Computed values

rhombohedral AlCo3Ce2H6 (R-3m), spin polarization neglected by r2SCAN → theoretical density 6.88 g/cm^3, cohesive energy Ec 3.59 eV per atom, N(EF) 0.673 per eV per atom